Computed values

1. Li3Cu4SnO8 (space group C2/m): r²SCAN states at Fermi level with spin-orbit coupling 0.12 per eV per atom
2. Sr3WO6 (space group C2/m): r²SCAN shifted to the HSE06 gap onset of direct absorption at 1 per μm 4.86 eV, calculated onset above band gap 0.43 eV, onset of direct absorption at 10 per μm 5.06 eV, direct absorption at 589 nm 0.00 per μm, efficiency of an ideal solar cell 0.5 μm thick by direct absorption 0.0 %